{"formula": "orthorhombic MoSSe", "sg": "Pnma, #62", "xc": "PBEsol", "unit-cell volume (12 atoms) [Å³]": 202.8}
{"formula": "orthorhombic Gd2Ni2O5", "sg": "Cmcm, #63", "xc": "r²SCAN+U", "unit-cell volume (36 atoms) [Å³]": 514.4}
{"formula": "monoclinic Al3SnTa4V4", "sg": "P2/m, #10", "xc": "PBEsol", "unit-cell volume (Z = 1) [Å³]": 187.2}
{"formula": "MgPt4Hg2Zn", "sg": "P4/mmm", "xc": "r2SCAN", "unit-cell volume [Å³]": 129.2, "number of formula units Z": 1}
{"formula": "hexagonal BBa3O3Sb", "sg": "P6_3/mmc, #194", "xc": "r²SCAN+rVV10", "unit-cell volume [Å³]": 390.7, "number of formula units Z": 2}
{"formula": "monoclinic Al2InN6ScY2", "sg": "C2/m, #12", "xc": "PET-OMat-S (machine-learned potential)", "unit-cell volume [Å³]": 288.6, "number of formula units Z": 2, "volume per atom [Å³]": 12.03}
{"formula": "rhombohedral CdGa5P4", "sg": "R3m, #160", "xc": "RPBE", "unit-cell volume (hexagonal axes, 30 atoms) [Å³]": 694.7}
{"formula": "orthorhombic Ge7La3Ni2", "sg": "Cmmm, #65", "xc": "r2SCAN", "unit-cell volume (Z = 2) [Å³]": 482.6}
{"formula": "minrecordite (C2CaO6Zn)", "xc": "r²SCAN+rVV10", "unit-cell volume (hexagonal axes) [Å³]": 317.1, "number of formula units Z": 3}
{"formula": "orthorhombic As3Co2Mn3Rh", "sg": "Amm2, #38", "xc": "r2SCAN", "unit-cell volume (18 atoms) [Å³]": 249.1}
{"formula": "monoclinic NiO3Pd2", "sg": "Pm, #6", "xc": "r2SCAN", "unit-cell volume [Å³]": 274.3, "number of atoms in the cell": 24, "volume per atom [Å³]": 11.43}
{"formula": "tetragonal HgTe2Zn", "sg": "P-4m2, #115", "xc": "PET-OMat-S+D3(BJ) (machine-learned potential)", "unit-cell volume [Å³]": 126.0, "number of formula units Z": 1}